| formula | space group | case | theory | remark | result |
|---|---|---|---|---|---|
| tetragonal NaLiTeO₄ | I-4, no. 82 | +2.4% [110] uniaxial strain | PET-OMAD-S (machine-learned potential) | - | lowest optical phonon at the zone centre (negative if imaginary) 133.0 cm⁻¹ |
| orthorhombic Y₃HfN₄ | Cmmm, no. 65 | - | r2SCAN | - | elastic constant (C11) 384 GPa; elastic constant (C12) 95.9 GPa; elastic constant (C13) 108 GPa; elastic constant (C22) 409 GPa; elastic constant (C23) 91.3 GPa; elastic constant (C33) 384 GPa |
| ZrTiV2O8 | P1 | - | LDA | - | density of states within about 0.4 eV of the Fermi level 0.430 states/eV per atom; spin polarisation near the Fermi level 82.66 %; largest spin moment on one atom 0.981 μB |
| monoclinic Hg₂Sn₃S₈ | C2/m, no. 12 | - | HSE06 | - | theoretical band gap 1.50 eV |
| rhombohedral Ba₂Ta₆Nb₉O₃₂ | R-3, no. 148 | - | r2SCAN | - | formation energy -2.98 eV/atom |
| trigonal Ba₂Zn₂O₂TeSe (10-10) | P3m1, no. 156 | half a plane of Zn₂O₂ termination above BaSe, from the bulk band edges | HSE06 | - | surface electron affinity 2.53 eV |
| fluorite-type PtSn2 | Fm-3m | - | PBEsol | - | bulk modulus 109 GPa |
| rhombohedral titanium(IV) sulfide (TiS₂) | R-3m, no. 166 | external pressure of 2 GPa | LDA | - | density of states within about 0.2 eV of the Fermi level 0.210 states/eV per atom; mean Fermi velocity 3.338 10⁵ m/s |
| B1 lanthanum bismuthide | - | - | vdW-DF2 | - | volume 40.1 Å³/atom |
| Na2Cd3O4 | C2/m | - | r2SCAN shifted to the HSE06 gap | - | refractive index at 589 nm (at 44° from c) 2.19; refractive index at 589 nm (along b) 2.31; refractive index at 589 nm (at 12° from a) 2.33 |
| monoclinic Hf₂FeP | P2₁/m, no. 11 | - | r2SCAN | - | net magnetic moment 0.00 μB/atom |
| Rb2TcCl4F2 | C2/m | - | r2SCAN+rVV10 | - | energy above hull 45 meV/atom; cohesive energy 3.80 eV/atom; density 3.53 g/cm³ |
| triclinic K₂Ca₄USi₄O₁₆ | P-1, no. 2 | - | r2SCAN | - | electronic permittivity 2.85; ionic permittivity 5.93; refractive index 1.69; birefringence 0.057; reflectance below the gap 0.066; electronic polarisability 35.7 Å³ per formula unit |
| P-3m1 CaO2H2(0001) on P-3m1 CaMg2N2(0001) | - | - | r2SCAN+rVV10 | - | work of separation 1.76 J/m²; shortest distance across 1.03 Å; interface dipole -0.845 eV |
| trigonal CdPtCl₆ | P-31c, no. 163 | - | r2SCAN+rVV10 | - | theoretical band gap 2.30 eV |
| tetragonal CoAl₅ | I4/mcm, no. 140 | - | r2SCAN | - | states at the Fermi level 0.25 per eV per atom |
| Ti2Ag | I4/mmm | - | r2SCAN | - | density of states within about 0.2 eV of the Fermi level 0.591 states/eV per atom; mean Fermi velocity 3.685 10⁵ m/s |
| LaZrAgN | Cmcm | +1% biaxial strain in the (100) plane | r2SCAN | - | lattice constant a 3.487 Å; lattice constant b 19.85 Å; lattice constant c 4.597 Å; density 7.348 g/cm³; mean distance to the nearest neighbour 2.509 Å; shortest distance from Zr to its first shell of neighbours 2.261 Å |
| Zn2SeMoO7 | P21 | N substituting for O (site 6 of 7), 1 in 28 | PBEsol | - | substitution energy 4.87 eV |
| Ti2Co3Ni3 | Pmmm | - | r2SCAN | - | mean Bader basin volume (Ti) 8.8 Å³; mean Bader basin volume (Co) 12.2 Å³; mean Bader basin volume (Ni) 12.5 Å³ |
| orthorhombic MgCd₂Se₂S | Cmc2₁, no. 36 | H interstitial (Hᵢ), growth conditions giving the lowest defect formation energy | r2SCAN+rVV10 with HSE06 band edges | - | formation energy with Fermi level in mid gap 1.51 eV |
| Lu2Ge2O7 | P-1 | Lu vacancy, site 2i at 0.23 0.45 0.24, in the growth that favours it most | r2SCAN with HSE06 band edges | further charges may be stable | formation energy with Fermi level at valence band top (charge -3) 10.50 eV |
| tetragonal HfTaIn₄ | P4/mmm, no. 123 | -1% (001) biaxial strain | PBEsol | - | lowest optical phonon at the zone centre (negative if imaginary) 62.26 cm⁻¹ |
| monoclinic digallium tritelluride (Ga₂Te₃) | Cc, no. 9 | - | a model fitted to full electron-phonon transport (PBEsol, on bands fitted to HSE06's, with spin-orbit coupling) | - | best power factor with holes, as a mean over directions, by a model fitted to full matrix elements 10 μW/(cm K²) |